DFT results

[PET-MAD-S 1.6 (machine-learned potential)] Cd3S2Se2Sn (space group #65): unit cell volume = 361.9 Å³, number of atoms in the cell = 16, volume per atom = 22.62 Å³
[rSCAN] PbSe3Sn (space group #127): cell volume (Z = 2) = 275.6 Å³
[r²SCAN+rVV10] Tl2GeS4 (space group P21/c): conventional cell volume (28 atoms) = 747.0 Å³
[PET-OMAD-S (machine-learned potential)] CHfMoN (space group #156): cell volume = 43.87 Å³, number of formula units Z = 1
[PET-MAD-S 1.6 (machine-learned potential)] WTiSi2C4 (space group P3m1): volume of the conventional unit cell = 93.51 Å³, number of formula units Z = 1
[PBEsol] bcc tantalum: unit-cell volume = 35.43 Å³, number of atoms in the cell = 2, volume per atom = 17.71 Å³
[optB88-vdW] AsBaHMg (space group #156): cell volume (4 atoms) = 91.22 Å³
[HSEsol] HfNi4Zr (space group #216): unit cell volume (24 atoms) = 318.8 Å³, volume per atom = 13.28 Å³
[BEEF-vdW] Ba2FN (space group #166): volume of the unit cell (hexagonal axes) = 287.6 Å³, number of formula units Z = 3
[PBE] hcp Ni (space group P63/mmc): cell volume (2 atoms) = 21.81 Å³
[r²SCAN+rVV10] BaRh2Zn3 (space group Cmcm): unit cell volume = 457.4 Å³, number of formula units Z = 4, volume per atom = 19.06 Å³
[r2SCAN] Pb2ZrO6 (space group P42/mnm): conventional cell volume = 246.2 Å³, number of atoms in the cell = 18
[MACE-MPA-0 (machine-learned potential)] lithium orthotantalate (Li3TaO4) (space group #12): volume of the unit cell = 155.1 Å³, number of formula units Z = 2
[SevenNet-0 (machine-learned potential)] ClCsF (space group #139): cell volume (12 atoms) = 360.9 Å³
[r2SCAN] barium bismuthate (BaBiO3) (space group #2): unit cell volume (Z = 6) = 510.6 Å³
[PBE] ZrWSb2O2 (space group Cm): unit cell volume (24 atoms) = 535.7 Å³, volume per atom = 22.32 Å³
[r2SCAN] Ge2Nb2W (space group #127): unit cell volume = 161.7 Å³, number of atoms in the cell = 10
[PET-OMAD-S (machine-learned potential)] MgPt (space group #187): conventional cell volume (2 atoms) = 31.87 Å³
[r2SCAN] As4B2Fe9 (space group #121): unit-cell volume = 356.1 Å³, number of atoms in the cell = 30
[r2SCAN] BHf4Ni (space group #11): volume of the conventional unit cell (Z = 2) = 210.0 Å³
[r²SCAN+rVV10] O2PbZn (space group #99): cell volume = 64.38 Å³, number of formula units Z = 1, volume per atom = 16.10 Å³
[rev-vdW-DF2] TaNbCSe2 (space group P3m1): volume of the unit cell = 86.24 Å³, number of atoms in the cell = 5, volume per atom = 17.25 Å³
[r2SCAN] B6GaInN4P4 (space group #8): conventional cell volume = 374.0 Å³, number of formula units Z = 2, volume per atom = 11.69 Å³
[PBEsol] Mg2Mn2S3Se (space group #160) (remark: not the ground state): unit cell volume (hexagonal axes) = 543.8 Å³, number of formula units Z = 3